Computed values

formula  symmetry  method  remark  maximum local magnetic moment [μ_B]  magnetization [T]  magnitude of the spin polarization at the Fermi level [%]  energy by which FM order is favored over the best competing order [meV per magnetic atom]
Ni3Hg2S2  I213  r2SCAN meta-GGA  the magnetic order is undecided  0.21  0.07  15  4